Calculations on CaLaIr [Pnma] with DFT-r2SCAN yield a wavelength of the dip in reflectivity of 650 nm and a reflectance at the dip minimum of 37 %.